First-principles data

Task: estimate the DFT (r2SCAN) result for Ba1 Bi2 O6 in No. 162.
Answer: fixed-lattice dE_CBM/dT at 300 K -0.33 meV/K, CBM ZPR (fixed lattice) -133 meV and conduction band edge shift at 300 K (fixed lattice) -193 meV

Task: estimate the DFT (r2SCAN) result for BaGa2Se4 in Cccm.
Answer: fixed-lattice dE_VBM/dT at 300 K 0.37 meV/K, zero-point shift ΔE_VBM without lattice expansion 61 meV and phonon-induced shift of the valence band top at T = 300 K in a fixed cell 143 meV